1. trigonal LiTlGeF6 in P312: GGA-PBEsol unit cell volume 139.7 Å³, number of formula units Z 1
2. Cd3S2Se in P3m1: MACE-MPA-0 (machine-learned potential) unit cell volume 165.4 Å³, number of formula units Z 1
3. monoclinic Al3P2As in Cc: GFN1-xTB (tight binding) unit cell volume (Z = 4) 514.1 Å³
4. Hf3Zr2N5 in I4/mmm: DFT-LDA unit cell volume 226.7 Å³, number of formula units Z 2
5. monoclinic Fe9NbO16 in P2_1: r²SCAN+U unit cell volume (Z = 2) 598.0 Å³
6. orthorhombic TaW3Mo4 in Pmm2: GGA-PBEsol unit cell volume (8 atoms) 127.9 Å³, volume per atom 15.99 Å³
7. CrCl3 in C2/m: r²SCAN unit cell volume 376.0 Å³, number of formula units Z 4
8. rhombohedral InGa3AsSb3 in R3m: HSE unit cell volume (hexagonal axes) 694.3 Å³, number of formula units Z 3
9. orthorhombic ZrTaNbMoS8 in Pmm2: HSE06+D3(BJ) unit cell volume (12 atoms) 223.6 Å³
10. ScAuS2 in P3m1: GGA-PBEsol unit cell volume (Z = 1) 79.52 Å³, volume per atom 19.88 Å³
11. Pu2C3-type Lu2C3: r²SCAN unit cell volume (Z = 8) 506.0 Å³
12. BaAg2 in P6/mmm: HSEsol unit cell volume (3 atoms) 87.28 Å³, volume per atom 29.09 Å³
13. hexagonal PbTe in P6_3/mmc: GAM unit cell volume (Z = 2) 157.0 Å³, volume per atom 39.26 Å³
14. rhombohedral BaCaCd2Sn2P4 in R3m: r²SCAN unit cell volume (hexagonal axes, 30 atoms) 755.7 Å³, volume per atom 25.19 Å³
15. orthorhombic MgCoNi in Cmcm: r²SCAN unit cell volume 314.4 Å³, number of formula units Z 8
16. monoclinic SrP2 in P2_1/c: r²SCAN unit cell volume (18 atoms) 441.4 Å³, volume per atom 24.52 Å³